[r²SCAN+SOC] CdIn2S4 (Fd-3m), holes: highest power factor over relaxation time (300 K) = 34 ×10¹⁰ W/(m K² s), highest power factor over relaxation time (600 K) = 46 ×10¹⁰ W/(m K² s), highest power factor over relaxation time (900 K) = 55 ×10¹⁰ W/(m K² s)
[r²SCAN+SOC] tetragonal Cu₂ZnGeTe₄ (#82), n-type conduction (remark: The undoped crystal's own electrons and holes change the coefficient by 10 μV/K or more up to 10¹⁹ per cm³ at 300 K, up to 10²⁰ at 600 K and up to 10²⁰ at 900 K, and the second set's often at heavier doping and lower temperature too. Those values hang on the overlap, and on giving electrons and holes the same relaxation time. r2SCAN can close a real gap. HSE06 gives these bands a gap of 0.37 eV): highest power factor over relaxation time (300 K) = 5.0 ×10¹⁰ W/(m K² s), highest power factor over relaxation time (600 K) = 15 ×10¹⁰ W/(m K² s), highest power factor over relaxation time (900 K) = 24 ×10¹⁰ W/(m K² s)
[HSE06+SOC] YGaF6 (Fm-3m), holes: highest power factor over relaxation time (300 K) = 33 ×10¹⁰ W/(m K² s), highest power factor over relaxation time (600 K) = 46 ×10¹⁰ W/(m K² s), highest power factor over relaxation time (900 K) = 49 ×10¹⁰ W/(m K² s)
[hybrid DFT (HSE06)] Sm(OH)2Cl (Pnma), electrons: highest power factor over relaxation time (300 K) = 3.9 ×10¹⁰ W/(m K² s), highest power factor over relaxation time (600 K) = 10 ×10¹⁰ W/(m K² s), highest power factor over relaxation time (900 K) = 17 ×10¹⁰ W/(m K² s)
[HSE06+SOC] orthorhombic CaAu₂GeSe₄ (#23), n-type conduction: highest power factor over relaxation time (300 K) = 4.8 ×10¹⁰ W/(m K² s), highest power factor over relaxation time (600 K) = 14 ×10¹⁰ W/(m K² s), highest power factor over relaxation time (900 K) = 24 ×10¹⁰ W/(m K² s)
[HSE06+SOC] Li14P2O3N6 (P-3), electrons: highest power factor over relaxation time (300 K) = 14 ×10¹⁰ W/(m K² s), highest power factor over relaxation time (600 K) = 40 ×10¹⁰ W/(m K² s), highest power factor over relaxation time (900 K) = 59 ×10¹⁰ W/(m K² s)
[r²SCAN+SOC] pyrite-type PtP₂ (#205), positive charge carriers (holes): highest power factor over relaxation time (300 K) = 28 ×10¹⁰ W/(m K² s), highest power factor over relaxation time (600 K) = 72 ×10¹⁰ W/(m K² s), highest power factor over relaxation time (900 K) = 110 ×10¹⁰ W/(m K² s)
[HSE06+SOC] tetragonal InAlSe₂ (#140), n-type conduction: highest power factor over relaxation time (300 K) = 2.2 ×10¹⁰ W/(m K² s), highest power factor over relaxation time (600 K) = 6.4 ×10¹⁰ W/(m K² s), highest power factor over relaxation time (900 K) = 11 ×10¹⁰ W/(m K² s)
[HSE06+SOC] monoclinic AgIn(SeO₄)₂ (#12), positive charge carriers (holes) (remark: The holes are so heavy that they may hop rather than move in bands, which the calculation assumes): highest power factor over relaxation time (300 K) = 11 ×10¹⁰ W/(m K² s), highest power factor over relaxation time (600 K) = 10 ×10¹⁰ W/(m K² s), highest power factor over relaxation time (900 K) = 9.5 ×10¹⁰ W/(m K² s)
[r²SCAN+SOC] monoclinic CuHgInTe₃ (#8), positive charge carriers (holes) (remark: The undoped crystal's own electrons and holes change the coefficient by 10 μV/K or more up to 10¹⁹ per cm³ at 300 K, up to 10¹⁹ at 600 K and up to 10²⁰ at 900 K, and the second set's often at heavier doping and lower temperature too. Those values, of which some even have their sign reversed, hang on the gap, and on giving electrons and holes the same relaxation time. r2SCAN usually makes a gap too narrow. HSE06 gives these bands a gap of 0.34 eV): highest power factor over relaxation time (300 K) = 4.6 ×10¹⁰ W/(m K² s), highest power factor over relaxation time (600 K) = 16 ×10¹⁰ W/(m K² s), highest power factor over relaxation time (900 K) = 31 ×10¹⁰ W/(m K² s)
[HSE06+SOC] tetragonal CdZnSi₂P₄ (#82), positive charge carriers (holes): highest power factor over relaxation time (300 K) = 21 ×10¹⁰ W/(m K² s), highest power factor over relaxation time (600 K) = 60 ×10¹⁰ W/(m K² s), highest power factor over relaxation time (900 K) = 88 ×10¹⁰ W/(m K² s)
[HSE06+SOC] orthorhombic Ba₂LaInO₅ (#36), n-type conduction: highest power factor over relaxation time (300 K) = 2.6 ×10¹⁰ W/(m K² s), highest power factor over relaxation time (600 K) = 7.2 ×10¹⁰ W/(m K² s), highest power factor over relaxation time (900 K) = 13 ×10¹⁰ W/(m K² s)
[HSE06+SOC] BiI3 (P-31m), holes: highest power factor over relaxation time (300 K) = 12 ×10¹⁰ W/(m K² s), highest power factor over relaxation time (600 K) = 23 ×10¹⁰ W/(m K² s), highest power factor over relaxation time (900 K) = 30 ×10¹⁰ W/(m K² s)
[HSE06+SOC] trigonal Ba₂CaS₃ (#164), n-type conduction: highest power factor over relaxation time (300 K) = 10 ×10¹⁰ W/(m K² s), highest power factor over relaxation time (600 K) = 29 ×10¹⁰ W/(m K² s), highest power factor over relaxation time (900 K) = 50 ×10¹⁰ W/(m K² s)
[r²SCAN+SOC] monoclinic Ba₂SiS₄ (#11), positive charge carriers (holes): highest power factor over relaxation time (300 K) = 16 ×10¹⁰ W/(m K² s), highest power factor over relaxation time (600 K) = 29 ×10¹⁰ W/(m K² s), highest power factor over relaxation time (900 K) = 38 ×10¹⁰ W/(m K² s)
[HSE06+SOC] AgTiO(AsO4) (C2/c), holes (remark: The holes are so heavy that they may hop rather than move in bands, which the calculation assumes): highest power factor over relaxation time (300 K) = 13 ×10¹⁰ W/(m K² s), highest power factor over relaxation time (600 K) = 14 ×10¹⁰ W/(m K² s), highest power factor over relaxation time (900 K) = 13 ×10¹⁰ W/(m K² s)